When orthorhombic Ir2RhAl3 [Cmmm, No. 65] (+1% biaxial strain in the (001) plane) is calculated with DFT-r2SCAN, the largest Ir–ligand distance in the first coordination shell is 2.608 angstrom and the strain component in the direction normal to (001) is -0.810 %. When the (100) surface of ZnMo2O4 [Fd-3m] (ending in Mo2O4 over Zn, from the bulk band edges) is calculated with DFT-HSE06, the E_vac − E_VBM is 4.20 eV. When cubic SrCaAgSn [F-43m, No. 216] is calculated with DFT-r2SCAN (remark: elastically unstable), the stiffness coefficient c11 is 33.5 GPa, the stiffness coefficient c12 is 42.3 GPa and the stiffness coefficient c44 is 27.3 GPa. When monoclinic CsGaC9SbTe [Cm, No. 8] is calculated with r2SCAN+rVV10, the formation energy from the elements is -0.14 eV/atom. When rhombohedral Ba3TeO6 [R-3, No. 148] is calculated with r2SCAN shifted to the HSE06 gap, the long-wavelength refractive index is 1.88, the ion-clamped dielectric constant is 3.53, the n at 589 nm is 1.91, the zero-frequency electronic birefringence Δn(0) is 0.021, the optical birefringence at 589 nm is 0.023 and the Abbe number V_d is 44. When orthorhombic La3YS4 [Cmmm, No. 65] is calculated with DFT-r2SCAN, the N(E_F) is 0.54 per eV per atom. We ran r2SCAN with HSE06 band edges on interstitial H in Ta2Pd3Se8 [Pbam] (in the growth that favours it most) (remark: further charges may be stable) and found that its formation energy ΔE_f with the Fermi level at the center of the bandgap is 1.21 eV. When monoclinic ordered HfGe0.5Si0.5 [P21/m, No. 11] is calculated with DFT-r2SCAN, the computed band gap E_g is 0.00 eV. When Mo4C3 [Cmmm] is calculated with SCAN+rVV10, the atomic volume is 11.1 Å³ per atom. When CoPtZn2 [P4/mmm] is calculated with DFT-r2SCAN, the unscreened Drude plasma energy is 5.13 eV, the lowest plasmon frequency is 15.48 eV, the quasi-static Q_LSPR (−ε_1/ε_2) at 633 nm is 0.33, the α_s (opaque sample) is 36 %, the luminous transmittance T_lum for a 10 nm thin film is 21 % and the absorptive part ε_2 of the interband dielectric function averaged from 800 to 2500 nm is 38. When trigonal HfSn2SSe5 [P3m1, No. 156] is calculated with PBEsol+SOC, the average electron effective mass is 0.39 m_0. We ran r2SCAN with HSE06 band edges on the point defect Al_{Mg} in wurtz-stannite Cu2MgSiS4 (in the growth that favours it most) and found that its formation energy at the VBM for charge state +1 is -0.17 eV, its formation energy at the VBM for charge state -1 is 4.82 eV, its formation energy at the VBM for charge state -2 is 7.86 eV and its formation energy at the VBM for charge state -3 is 10.85 eV. We ran r2SCAN+rVV10 on SrHg(100)/Sr4As2O(001) (remark: this method failed a lab check: work of separation) and found that its ideal work of separation is 0.855 J m-2. We ran EAM (force field) on trigonal TiAgAl3 [P3m1, No. 156] (at 15 GPa) and found that its atomic volume is 16.4 Å³ per atom. When AgMg2WO6 [P1] is calculated with r2SCAN and HSE06 (remark: signs depend on the cell's orientation), the e31 component of the piezoelectric stress tensor is 0.41 C m⁻², the e32 component of the piezoelectric stress tensor is 0.15 C m⁻², the e33 component of the piezoelectric stress tensor is 0.89 C m⁻², the e34 component of the piezoelectric stress tensor is 1.15 C m⁻², the e35 component of the piezoelectric stress tensor is -0.18 C m⁻² and the e36 component of the piezoelectric stress tensor is -0.12 C m⁻². We ran DFT-HSE06 on cubic Ca6SnSe2S6 [Fm-3m, No. 225] and found that its lowest Γ-point phonon frequency excluding acoustic modes (imaginary reported as negative) is 91.36 cm⁻¹.